formula	space group	case	theory	result
NaLi7Be4F16	Pm	element: Li	a learned potential, harmonic, on a structure that the potential relaxed and DFT didn't	first phononic band gap edge ratio from a machine-learned interatomic potential (upper/lower, 1 when there is no gap) 1.04; zero-point energy from a machine-learned potential 69.8 meV atom⁻¹; S_vib (298 K, MLIP) 535 J/(mol K); Li phonon band center (MLIP) 336 cm⁻¹
Sc2Si3O9	P63/mcm	-	a learned potential, harmonic, on a structure that the potential relaxed and DFT didn't	first phononic band gap edge ratio from a machine-learned interatomic potential (upper/lower, 1 when there is no gap) 1.15; zero-point energy from a machine-learned potential 94.3 meV atom⁻¹; S_vib (298 K, MLIP) 197 J/(mol K)
MnRuO3(SO4)	P-1	-	PET-OMat, harmonic, on a structure that the potential relaxed and DFT didn't	first phononic band gap edge ratio from a machine-learned interatomic potential (upper/lower, 1 when there is no gap) 1.03; zero-point energy from a machine-learned potential 80.1 meV atom⁻¹; S_vib (298 K, MLIP) 173 J/(mol K)
La5Rh3	I-4	-	a learned potential, harmonic, on a structure that the potential relaxed and DFT didn't	first phononic band gap edge ratio from a machine-learned interatomic potential (upper/lower, 1 when there is no gap) 1; zero-point energy from a machine-learned potential 16.4 meV atom⁻¹; S_vib (298 K, MLIP) 386.4 J/(mol K)
CsHf6Zr3N12	P31m	-	a learned potential, harmonic, on a structure that the potential relaxed and DFT didn't	first phononic band gap edge ratio from a machine-learned interatomic potential (upper/lower, 1 when there is no gap) 1.02; zero-point energy from a machine-learned potential 64.1 meV atom⁻¹; S_vib (298 K, MLIP) 484 J/(mol K)
NaSrAsO4	P31c	-	a learned potential, harmonic, on a structure that the potential relaxed and DFT didn't	first phononic band gap edge ratio from a machine-learned interatomic potential (upper/lower, 1 when there is no gap) 1.17; zero-point energy from a machine-learned potential 65.7 meV atom⁻¹; S_vib (298 K, MLIP) 163.1 J/(mol K)
ScV2Ge	Cmcm	-	PET-OMat, harmonic, on a structure that the potential relaxed and DFT didn't	first phononic band gap edge ratio from a machine-learned interatomic potential (upper/lower, 1 when there is no gap) 1; zero-point energy from a machine-learned potential 35.9 meV atom⁻¹; S_vib (298 K, MLIP) 117.6 J/(mol K)
AgBe2InTe4	Pc	-	a learned potential, harmonic, on a structure that the potential relaxed and DFT didn't	first phononic band gap edge ratio from a machine-learned interatomic potential (upper/lower, 1 when there is no gap) 1.1; zero-point energy from a machine-learned potential 36.0 meV atom⁻¹; S_vib (298 K, MLIP) 287.2 J/(mol K)
CuNOF4	P-1	-	a learned potential, harmonic, on a structure that the potential relaxed and DFT didn't	first phononic band gap edge ratio from a machine-learned interatomic potential (upper/lower, 1 when there is no gap) 1.11; zero-point energy from a machine-learned potential 69.5 meV atom⁻¹; S_vib (298 K, MLIP) 182.7 J/(mol K)
AlTi3N5	C2/m	-	PET-MAD, harmonic, on a structure that the potential relaxed and DFT didn't	first phononic band gap edge ratio from a machine-learned interatomic potential (upper/lower, 1 when there is no gap) 1.02; zero-point energy from a machine-learned potential 80.1 meV atom⁻¹; S_vib (298 K, MLIP) 128.7 J/(mol K)
PdSc2O4	Cmce	-	PET-MAD, harmonic, on a structure that the potential relaxed and DFT didn't	first phononic band gap edge ratio from a machine-learned interatomic potential (upper/lower, 1 when there is no gap) 1; zero-point energy from a machine-learned potential 68.3 meV atom⁻¹; S_vib (298 K, MLIP) 122.5 J/(mol K)
BiPtS3	P3	-	PET-MAD, harmonic, on a structure that the potential relaxed and DFT didn't	first phononic band gap edge ratio from a machine-learned interatomic potential (upper/lower, 1 when there is no gap) 1; zero-point energy from a machine-learned potential 34.8 meV atom⁻¹; S_vib (298 K, MLIP) 170.0 J/(mol K)
Zr2SnC MAX phase	P63/mmc	element: C	a learned potential, harmonic, on a structure that the potential relaxed and DFT didn't	first phononic band gap edge ratio from a machine-learned interatomic potential (upper/lower, 1 when there is no gap) 1.98; zero-point energy from a machine-learned potential 49.5 meV atom⁻¹; S_vib (298 K, MLIP) 104.8 J/(mol K); C phonon band center (MLIP) 548 cm⁻¹; MLIP-predicted per-axis RMS thermal displacement of C atoms at 298 K 0.065 Å
BaCu3SbO5	P2221	-	PET-MAD, harmonic, on a structure that the potential relaxed and DFT didn't	first phononic band gap edge ratio from a machine-learned interatomic potential (upper/lower, 1 when there is no gap) 1.09; zero-point energy from a machine-learned potential 55.3 meV atom⁻¹; S_vib (298 K, MLIP) 267 J/(mol K)
LuGaO	P4/nmm	-	PET-MAD, harmonic, on a structure that the potential relaxed and DFT didn't	first phononic band gap edge ratio from a machine-learned interatomic potential (upper/lower, 1 when there is no gap) 1.7; zero-point energy from a machine-learned potential 41.4 meV atom⁻¹; S_vib (298 K, MLIP) 98.1 J/(mol K)
TaW2N5	Pbca	-	PET-MAD, harmonic, on a structure that the potential relaxed and DFT didn't	first phononic band gap edge ratio from a machine-learned interatomic potential (upper/lower, 1 when there is no gap) 1.06; zero-point energy from a machine-learned potential 83.0 meV atom⁻¹; S_vib (298 K, MLIP) 128.0 J/(mol K)